Simulation summary

1. lithiophilite (MnLiPO$_4$): r²SCAN+U pressure coefficient of the band gap dE_g/dP 6.3 meV/GPa, theoretical hydrostatic deformation potential of the gap (dE_g/dlnV) -0.57 eV, theoretical rate of change of the minimum vertical gap with the natural logarithm of volume -0.40 eV, d(log moment)/d(log volume) 0.05, B 91.3 GPa
2. ZrHfO$_6$ in Pm, No. 6: r²SCAN+D3(BJ) energy at which optical absorption first reaches 10 per micrometre 6.046 eV, power reflection coefficient at 589 nm 12.25 %, refractive index n (λ = 589 nm) 2.077, optical extinction coefficient at a wavelength of 589 nm 0.000, refractive index n (λ = 193 nm) 2.853, optical extinction coefficient at a wavelength of 193 nm 0.352
3. La$_3$Te$_2$S in P-3m1, No. 164: r²SCAN+SOC formation energy from the elements -2.0 eV/atom
4. Dy5Ge3B in P63/mcm: r²SCAN imaginary dielectric function ε$_2$ (interband only) at 0.5 eV 35, imaginary dielectric function ε$_2$ (interband only) at 0.75 eV 25, imaginary dielectric function ε$_2$ (interband only) at 1 eV 24, imaginary dielectric function ε$_2$ (interband only) at 1.25 eV 24, imaginary dielectric function ε$_2$ (interband only) at 1.5 eV 19, imaginary dielectric function ε$_2$ (interband only) at 2 eV 15
5. CuNiLuLa in Amm2, No. 38: v2-sregTM DOS near E$_F$ (about ±0.2 eV) 0.798 states/eV per atom, mean Fermi velocity ⟨v$_F$⟩ 3.239 10⁵ m/s
6. Pb3MgS2Se2 in R3m: GGA-PBEsol Voigt–Reuss–Hill shear modulus 29.76 GPa, Young's modulus (Voigt–Reuss–Hill average) 76.52 GPa, elastic stiffness coefficient c$_{11}$ 92.38 GPa, elastic stiffness coefficient c$_{12}$ 38.57 GPa, elastic stiffness coefficient c$_{13}$ 45.88 GPa
7. kesterite SnZnCu$_2$Se$_4$: r²SCAN copper 3d occupation number per atom 9.8, barycentre of the filled part of the Cu 3d band referenced to the valence band edge E$_v$ -1.92 eV, zinc 3d occupation number per atom 10, barycentre of the filled part of the Zn 3d band referenced to the valence band edge E$_v$ -7.39 eV, tin 5s occupation number per atom 1.3, barycentre of the filled part of the Sn 5s band referenced to the valence band edge E$_v$ -8.58 eV
8. Cu$_3$Li$_2$SbO$_8$ in R-3, No. 148: r²SCAN Cu quadrupolar coupling magnitude 89.4 MHz, highest Cu NQR frequency 44.7 MHz, zz component of the Sb electric-field-gradient tensor in its principal axis system -1.77 ×10²¹ V/m², antimony electric field gradient (EFG) asymmetry parameter 0.00, Sb quadrupolar coupling magnitude 23.3 MHz, highest Sb NQR frequency 6.98 MHz